ordered Ba₀.₁₈₇₅Ca₀.₈₁₂₅ (Amm2, orthorhombic) by DFT (r2SCAN) → E_hull 24 meV atom⁻¹, atomization energy per atom 2.05 eV per atom, electronic density of states at the Fermi level N(EF) 0.96 per eV per atom, bare linear specific-heat coefficient γb 2.26 mJ/(mol K²), density 2.06 g/cc
Y₂IrSn₂ (C2/m, monoclinic) by DFT (r2SCAN) → E_hull 0.0 meV atom⁻¹, atomization energy per atom 5.27 eV per atom, electronic density of states at the Fermi level N(EF) 0.44 per eV per atom, bare linear specific-heat coefficient γb 5.15 mJ/(mol K²), density 8.37 g/cc, formation energy with SOC -0.890 eV per atom